First-principles data

RbNa2Tl3I6 [C2/m] by PET-OMAD-S (machine-learned potential) → formation energy -1.1 eV atom⁻¹
rubidium tin sulfide Rb2Sn2S3 [I213] by r²SCAN+rVV10 → formation energy -0.9 eV atom⁻¹
Pt3RhCo6 intermetallic [P3m1] by r2SCAN (remark: doubtful: it includes the strain energy of another functional's geometry) → formation energy 0.0 eV atom⁻¹
YPd12Sn3 [P4/mmm] by r2SCAN → formation energy -0.6 eV atom⁻¹
ThRh3 [Pm-3m], on the r2SCAN structure by RPA → formation energy -0.6 eV atom⁻¹; vs lab value: formation enthalpy = -321.7 kJ/mol (cubic, 298 K)
Li8TiSnO8 [Amm2] by HSE06 → formation energy -2.2 eV atom⁻¹
strontium lanthanum yttrium telluride Sr3LaY3Te8 [R-3m] by r²SCAN+rVV10 → formation energy -1.8 eV atom⁻¹
CoAuCu4Sn6 intermetallic [P-3m1] by HSE06 (remark: doubtful: it includes the strain energy of another functional's geometry) → formation energy 0.0 eV atom⁻¹
iron cobalt nickel boride FeCoNi2B4 [Pm] by PBEsol → formation energy -0.4 eV atom⁻¹
lanthanum gallium indium oxide LaGaIn2O6 [R-3] by optPBE-vdW → formation energy -2.2 eV atom⁻¹
B2AsP [P-4m2] by r2SCAN → formation energy -0.3 eV atom⁻¹
tantalum molybdenum nitride TaMoN2 [P-6m2] by PET-OMat-S (machine-learned potential) → formation energy -0.8 eV atom⁻¹